Computed values

Compound, Symmetry, System, experiment, Method, Remark, Result
Ca2La2PdPt2, "C2/m, monoclinic", -, -, r2SCAN, -, theoretical E_g^SOC 0.00 eV
Cs2AgCaBr5, "Cmc2_1, orthorhombic", -, -, r2SCAN+rVV10, -, mean Bader effective charge Q_B of Cs 0.84 e; mean Bader effective charge Q_B of Ag 0.45 e; mean Bader effective charge Q_B of Ca 1.57 e; mean Bader effective charge Q_B of Br -0.74 e
DyAsTe, "Pnma, orthorhombic", -, -, HSE06, 4f levels left out, theoretical energy gap 0.5 eV
TaVMn2, "P4/mmm, tetragonal", -, -, r2SCAN, -, bare intraband plasma frequency ħω_p 4.18 eV; minimum Drude plasma frequency over polarization directions 4.06 eV; lowest plasmon frequency 11.43 eV; solar absorptance at zero transmittance 39 %; daylight transmittance of a 10 nm film 10 %; energy width ΔE of the hyperbolic window 0.00 eV
PdRh2S4, "Fd-3m, cubic", -, -, r2SCAN, -, elastic stiffness C11 136 GPa; elastic stiffness C12 123 GPa; elastic stiffness C44 30.9 GPa
BaRh2Cu, "R-3m, rhombohedral", -, -, r2SCAN, -, ⟨ε_2^inter⟩ (800–2500 nm) 34
HoCr4Al8, "I4/mmm, tetragonal", -, -, r2SCAN, -, magnetic ordering temperature in the mean-field approximation with 4f moments omitted 2790 K; paramagnetic Curie temperature θ_p with 4f moments omitted -1560 K; energy span of the magnon dispersion 601 meV
NaBa3Eu3Si6O20, "Ama2, orthorhombic", -, -, r2SCAN, -, EFG tensor eigenvalue V_zz for Na -0.73 ×10²¹ V/m²; EFG asymmetry parameter η at the Na site 0.49; absolute value of eQV_zz/h at the sodium nucleus 1.83 MHz; highest ν_NQR(Na) 0.950 MHz
Ruddlesden–Popper SRO327, "Ccce, orthorhombic", -, -, r2SCAN, -, shear modulus 60 GPa
Ir3PdGe4, Pm, -, -, r2SCAN, -, elastic stiffness C11 351 GPa; elastic stiffness C12 133 GPa; elastic stiffness C13 127 GPa; elastic stiffness C22 210 GPa; elastic stiffness C23 141 GPa; elastic stiffness C33 260 GPa
Ti5Te6, C2/c, "double counting: fixed, bands: r2scan, kelvin: 600", -, "r2SCAN+DMFT at 600 K with a fixed double counting, paramagnetic", -, DMFT-calculated electronic gap of the paramagnet 0.0 eV; largest PM-state long-lived site magnetic moment along one axis calculated with DMFT 0.79 Bohr magnetons; highest DMFT-calculated instantaneous local moment along the quantization axis 1.74 Bohr magnetons
CaYCuSeS2, "Cmcm, orthorhombic", free holes, -, r2SCAN + spin-orbit coupling, -, maximum PF/τ at 300 K 13 ×10¹⁰ W/(m K² s); maximum PF/τ at 600 K 28 ×10¹⁰ W/(m K² s); maximum PF/τ at 900 K 37 ×10¹⁰ W/(m K² s)
Na2Ga2OSe3, "C2, monoclinic", -, -, HISS, -, polycrystalline transverse sound velocity 2.008 km/s; Debye temperature Θ_D from the average sound velocity 238.0 K
RuMo2Te4, P-1, -, -, r2SCAN+rVV10 shifted to the HSE06 gap, -, theoretical onset–gap separation (E_onset − E_gap) 0.08 eV; direct absorption onset at α = 10 μm⁻¹ 0.98 eV; direct absorption coefficient at 589 nm 37 per μm; ideal solar cell efficiency for a 0.5 μm thick absorber with direct absorption only 9.0 %
ScPSe3S, "P-1, triclinic", Se(i), -, r2SCAN+rVV10 with HSE06 band edges, further charges may be stable, "zero-phonon transition energy for electron capture by the q = +1 defect 1.26 eV; reorganisation energy λ for electron capture by a centre of charge +1 0.45 eV; mean energy of the phonons coupled to electron capture by a center of charge +1 22 meV; Huang–Rhys factor S (lower bound, electron capture, q = +1) 20.2; classical electron capture barrier for charge state +1 0.37 eV; E_em (radiative e⁻ capture, initial charge +1) 0.82 eV"
RbTl2UI6, "R3, rhombohedral", -, -, r2SCAN+U, -, magnetization 0.069 T
A15 V3Co, -, "Pb(V), 1 in 24", -, LDA, doubtful: it includes the strain energy of another functional's geometry, ΔE_sub 2.1 eV
HgIn(11-20) deposited on Si2CN4(100), -, -, -, r2SCAN+rVV10, this method failed a lab check: work of separation, ideal work of separation (W_sep) 0.90 J m⁻²
δ-dinickel silicide, -, -, plasma energy = 2.4 eV (optical), r2SCAN, -, ω_p 4.4 eV; rms Fermi velocity 0.39 ×10⁶ m/s; Allen–Dynes logarithmically averaged phonon energy 18 meV; λ-weighted rms phonon frequency √⟨ω²⟩ 24 meV; product λ⟨ω²⟩ of electron-phonon coupling strength and mean-square phonon energy 180 meV²; λ-weighted median phonon energy 19 meV
TlSnBrF2, "P2_1/m, monoclinic", 119Sn Mössbauer spectrum, -, r2SCAN+rVV10, -, δ(Sn) relative to CaSnO3 or SnO2 3.57 mm/s; electric quadrupole splitting at the tin nucleus 2.10 mm/s; EFG tensor eigenvalue V_zz for Sn -25.1 ×10²¹ V/m²; EFG asymmetry parameter η at the Sn site 0.21
Ni5Pt4, I4/mmm, -, -, r2SCAN, -, logarithmic derivative of the magnetic moment with respect to volume 1.01; modulus of hydrostatic compression 219 GPa
Cu4S3I, P3m1, "(11-20) surface, slab: large", -, the study of adsorption in HSE06+D4 (starting from r2SCAN+rVV10's structures), -, E_ads of CO (HSE06+D4) -0.68 eV
Nb3In/AlN(10-10) metal-semiconductor junction, -, -, -, r2SCAN with HSE06 band edges, this method failed its lab check, Φ_Bn 2.72 eV; Φ_Bp 2.89 eV
Mg3MoN3, "Cmcm, orthorhombic", -, -, GW (G0W0 from HSE06), -, quasiparticle weight at the valence band maximum 0.74; QP renormalization factor Z_CBM 0.76
Ti3C2S, "P6_3/mmc, hexagonal", -, -, r2SCAN, -, ρ × λ (worst axis) 39.2 ×10⁻¹⁶ Ω m²
zinc-blende boron monophosphide, -, -1.2% biaxial strain in the (111) plane, unstrained BP (F-43m): band gap = 2.1 eV, SOGGA, -, theoretical energy gap 0.9 eV
Rb2PtI4Br2, I4/mmm, -, -, r2SCAN+rVV10, -, formation energy from the elements -1.0 eV atom⁻¹
CdSO4·H2O, "P2_1/c, monoclinic", -, -, r2SCAN, -, Fröhlich coupling constant α for electrons 3.21; electron polaron binding energy 155 meV; electron-polaron mass m_pol 1.0 m₀; Fröhlich electron-phonon coupling parameter for holes 7.03; effective longitudinal optical phonon frequency 46 meV
SrSbF7, "P-1, triclinic", -, -, r2SCAN, -, bulk/shear modulus ratio 2.54; v_l 3.55 km/s; v_t 1.81 km/s; mean sound speed 2.02 km/s; Debye temperature θ_D 245 K; minimum lattice thermal conductivity κ_min 0.66 W/m-K
Sr2ZrSnO6, P4/mmm, -, -, HSE06, -, "theoretical direct gap E_g,dir 4.816 eV; median energy of optical excitations 10.78 eV"
Th2Tl, "I4/mcm, tetragonal", -, -, r2SCAN, -, bulk elastic modulus 70 GPa
NaCl-type cadmium(II) telluride, -, +1.5% biaxial strain in the (111) plane, -, PET-MAD-S 1.6 (machine-learned potential), -, "ΔE vs. the undeformed cell 3.464 meV atom⁻¹; average in-plane normal stress (+ tensile, − compressive) 1.280 GPa"